Simulation summary

| Formula | Space group | Theory | Largest atomic magnetic moment [μ_B] | Volume magnetization μ$_{0M}$ [T] | Absolute value of the spin polarization at E$_F$ [%] | E(lowest non-FM order) − E(FM) [meV per magnetic atom] |
|---|---|---|---|---|---|---|
| Ni3Ir7 | C2/m | r2SCAN meta-GGA | 0.84 | 0.43 | 10 | 25 |